At the PET-OMat-S (machine-learned potential) level, MgCu2GeSe4 (#121) (+3% axial strain in the [001] direction) shows a volume per atom of 23.5 Å^3/atom.